{"compound": "Mg3Sb2", "space_group": "P-3m1", "method": "DFT-PBEsol", "volume of the unit cell (5 atoms) [Å³]": 128.6, "volume per atom [Å³]": 25.71}
{"compound": "C16TeS2", "space_group": "P-1", "method": "r²SCAN+rVV10", "volume of the conventional unit cell [Å³]": 461.3, "number of atoms in the cell": 38}
{"compound": "AlW", "space_group": "Cmmm", "method": "DFT-r2SCAN", "unit cell volume [Å³]": 60.76, "number of atoms in the cell": 4}
{"compound": "IrRhRbF6", "space_group": "Pmmm", "method": "DFT-r2SCAN", "volume of the conventional unit cell [Å³]": 149.8, "number of formula units Z": 1}
{"compound": "In2TlKCl4", "space_group": "P2/m", "method": "vdW-DF2", "unit cell volume (Z = 1) [Å³]": 282.2}
{"compound": "BiSr4Li2AsTe2", "space_group": "Pmmn", "method": "r²SCAN+rVV10", "volume of the conventional unit cell (20 atoms) [Å³]": 611.4}
{"compound": "CuMoTi2", "space_group": "Fm-3m", "method": "PET-OMat-S (machine-learned potential)", "unit-cell volume (Z = 4) [Å³]": 241.5}
{"compound": "Zn2SiO4 phase III", "method": "PET-OMat-S (machine-learned potential)", "unit cell volume [Å³]": 363.5, "number of formula units Z": 4}
{"compound": "CsSnF3", "space_group": "R3m", "method": "r²SCAN+rVV10", "unit cell volume (hexagonal axes, Z = 3) [Å³]": 327.6}
{"compound": "HgMgSe2", "space_group": "P21/m", "method": "r²SCAN+rVV10", "volume of the conventional unit cell [Å³]": 194.0, "number of formula units Z": 2, "volume per atom [Å³]": 24.25}
{"compound": "La6AgSe5", "space_group": "C2/m", "method": "r²SCAN+rVV10", "conventional cell volume [Å³]": 685.0, "number of formula units Z": 2, "volume per atom [Å³]": 28.54}
{"compound": "UN", "space_group": "Fm-3m", "method": "HSEsol", "cell volume (Z = 4) [Å³]": 116.2, "volume per atom [Å³]": 14.53}